Simulation summary

DFT (r2SCAN) gives Sc2Pt4InGe [No. 38] an E_above_hull of 77 meV per atom, a cohesive energy (E_coh) of 5.61 eV/atom, a density of states at the Fermi level of 0.32 per eV per atom, a bare Sommerfeld coefficient of 6.08 mJ/(mol K²), a crystallographic density Dx of 12.5 g/cm³ and an E_form (SOC) of -0.946 eV/atom. r²SCAN, quasi-harmonic to first order, at constant pressure, with the electrons' part, if any predicts that MnCrN2 [No. 123] has a r2SCAN-calculated heat capacity Cp at 300 K of 78.8 J/(mol K). DFT (r2SCAN) predicts that Ti2Nb [No. 59] has an E_above_hull of 83 meV per atom, a cohesive energy (E_coh) of 5.18 eV/atom, a density of states at the Fermi level of 0.92 per eV per atom, a bare Sommerfeld coefficient of 6.48 mJ/(mol K²) and a crystallographic density Dx of 5.94 g/cm³. DFT (r2SCAN) predicts that VSn [No. 191] has an E_above_hull of 7 meV per atom, a cohesive energy (E_coh) of 4.09 eV/atom, a density of states at the Fermi level of 0.40 per eV per atom, a bare Sommerfeld coefficient of 1.88 mJ/(mol K²), a crystallographic density Dx of 6.88 g/cm³ and an E_form (SOC) of -0.120 eV/atom. PBEsol+DMFT predicts that B2 rhodium aluminide (RhAl) (uniaxial strain ∥ [110]: -2%) has a Sommerfeld constant of 1.334 mJ/(mol K²). r²SCAN+rVV10 gives amorphous Si47Al29Li17Ba7 oxide (remark: a learned potential made the glass) a vibrational entropy at 300 K of 1.85 k_B per atom and a ZPVE of 93.4 meV per atom. DFT (r2SCAN) predicts that NiRh6Ir5 [No. 65] has an E_above_hull of 23 meV per atom, a cohesive energy (E_coh) of 6.08 eV/atom, a density of states at the Fermi level of 1.02 per eV per atom, a bare Sommerfeld coefficient of 29.0 mJ/(mol K²), a crystallographic density Dx of 16.55 g/cm³ and an E_form (SOC) of -0.014 eV/atom. Experiment gives Co2As (phase not stated) a density of 8.28 g/cm³. DFT (r2SCAN) predicts that dicobalt arsenide (Co2As) [No. 38] has an E_above_hull of 136 meV per atom, a cohesive energy (E_coh) of 4.11 eV/atom, a density of states at the Fermi level of 0.60 per eV per atom, a bare Sommerfeld coefficient of 4.26 mJ/(mol K²) and a crystallographic density Dx of 8.81 g/cm³. PBEsol+DMFT predicts that Ti2FeAuCo2Al2 [No. 115] (under biaxial strain of -0.75% in the (001) plane) has a Sommerfeld constant of 19.376 mJ/(mol K²). When Li2TiO3 (C2/c) is measured, the standard entropy is 91.8 J/(mol K) (298.15 K). DFT (r2SCAN) predicts that monoclinic lithium metatitanate (Li2TiO3) has a S_vib(100 K) of 14.4 J/(mol K), a S_vib(200 K) of 54.0 J/(mol K), a S_vib(298 K) of 93.0 J/(mol K), a S_vib(600 K) of 181.8 J/(mol K) and a S_vib(1000 K) of 254.4 J/(mol K). PBEsol+DMFT gives Ti3Co2Cu [No. 123] (under biaxial strain of +1.5% in the (001) plane) a Sommerfeld constant of 20.868 mJ/(mol K²). r²SCAN+U gives V2MoSiO6 [P1] a constant-volume heat capacity at 50 K of 11 J/(mol K), a constant-volume heat capacity at 100 K of 49 J/(mol K), a constant-volume heat capacity at 200 K of 127 J/(mol K), a constant-volume heat capacity at 298 K of 175 J/(mol K), a constant-volume heat capacity at 600 K of 226 J/(mol K) and a constant-volume heat capacity at 1000 K of 241 J/(mol K).